First-principles data

| Formula | Space group | Functional | Remark | Result |
|---|---|---|---|---|
| AlBNSb | Pmm2, #25 | PBE | - | unit-cell volume 59.96 Å³; number of atoms in the cell 4 |
| FrH4P | Cmcm, #63 | r2SCAN | - | conventional cell volume (24 atoms) 549.8 Å³ |
| CrHf2K2Se6 | C2/m, #12 | r2SCAN+rVV10 | - | cell volume V (22 atoms) 590.5 Å³ |
| O6RuSi2 | P2_1/c, #14 | r2SCAN | - | unit cell volume (72 atoms) 889.9 Å³ |
| SnPb2SiO8 | Immm | r2SCAN | - | cell volume (24 atoms) 286.6 Å³ |
| As2Ge2Te5 | P-3m1, #164 | r2SCAN+D4 | - | volume of the conventional unit cell (9 atoms) 246.8 Å³; volume per atom 27.42 Å³ |
| Pd4Zn5 | I4/mmm | PET-OMat-S (machine-learned potential) | - | volume of the unit cell 266.1 Å³; number of formula units Z 2 |
| YMo2Si2C | P4/mmm | rSCAN | - | unit cell volume 93.14 Å³; number of formula units Z 1 |
| B20 manganese silicide | - | r2SCAN | - | unit cell volume (Z = 4) 94.56 Å³ |
| GaC | P21/c | r2SCAN+rVV10 | - | unit cell volume (80 atoms) 1166 Å³ |
| MoRu3 | P-6m2, #187 | PBEsol | - | cell volume V (Z = 1) 55.26 Å³; volume per atom 13.81 Å³ |
| CaMg2CdO4 | Cmmm | r2SCAN | - | unit-cell volume (Z = 2) 186.6 Å³; volume per atom 11.66 Å³ |
| Ba2MnO5Tl | Ima2, #46 | r2SCAN+U | - | volume of the unit cell 560.2 Å³; number of atoms in the cell 36; volume per atom 15.56 Å³ |
| Ge2In2NY2 | I4/mmm, #139 | PBEsol | - | unit cell volume 293.6 Å³; number of atoms in the cell 14 |
| ordered HgS0.8Se0.2 | I-4m2, #119 | PBEsol+D3(BJ) | - | unit cell volume (20 atoms) 510.6 Å³ |
| As3Ga2In2N | Cm, #8 | GFN1-xTB (tight binding) | - | volume of the conventional unit cell (Z = 2) 348.1 Å³ |
| AsB2P | P-4m2, #115 | r2SCAN | - | unit-cell volume (8 atoms) 101.2 Å³ |
| Co3Fe | Cmmm, #65 | MACE-MPA-0 (machine-learned potential) | - | cell volume 89.78 Å³; number of atoms in the cell 8 |
| Ti4NiCu | P4/mmm | EAM (force field) | doubtful: it relaxed to a cell whose proportions differ from the given one's by over 8% | volume of the unit cell 93.18 Å³; number of formula units Z 1 |
| Co4Ni4Pt | I4/mmm, #139 | PBEsol | - | unit cell volume (Z = 2) 197.4 Å³ |
| MoNb2W | P4mm, #99 | HSE06 | - | volume of the conventional unit cell 66.24 Å³; number of formula units Z 1 |
| HfSi8TaZr6 | Pm, #6 | MACE-MPA-0 (machine-learned potential) | - | unit cell volume 275.5 Å³; number of atoms in the cell 16; volume per atom 17.22 Å³ |
| cubic caesium silver bismuth chloride | - | vdW-DF3-opt2 | - | conventional cell volume (40 atoms) 1234 Å³; volume per atom 30.85 Å³ |
| C3N4OZr8 | R-3m, #166 | r2SCAN | - | unit-cell volume (hexagonal axes) 597.6 Å³; number of atoms in the cell 48 |
| Cd2Mg2SeTe3 | Pmm2 | PET-OMat-S (machine-learned potential) | - | volume of the conventional unit cell 268.2 Å³; number of formula units Z 1 |
| CoIrScSi | F-43m, #216 | PBEsol | - | conventional cell volume (Z = 4) 215.4 Å³ |
| NbPdSi | P63/mmc | HSE06 | - | volume of the unit cell 90.37 Å³; number of formula units Z 2 |
| AlN3Sc2 | C2/c, #15 | PET-OMat-S (machine-learned potential) | - | volume of the conventional unit cell (Z = 4) 254.8 Å³ |
| BCaNi3 | P4mm, #99 | HSE06 | - | conventional cell volume (5 atoms) 62.42 Å³ |
| I6K2MgPb | Fm-3m, #225 | HSE06 | - | volume of the unit cell 1784 Å³; number of formula units Z 4 |
| SeTe2 | P1 | rVV10 | - | cell volume (Z = 2) 194.1 Å³ |
| B4Cr3 | Immm, #71 | PET-MAD-S 1.6 (machine-learned potential) | - | volume of the unit cell (14 atoms) 108.9 Å³ |